formula; symmetry; functional; refractive index at long wavelengths; electronic permittivity; refractive index at 589 nm; birefringence at long wavelengths; birefringence at 589 nm; Abbe number
monoclinic C12H8N2O6U; Cc; r²SCAN+rVV10 shifted to the HSE06 gap; 1.79; 3.20; 1.83; 0.195; 0.216; 29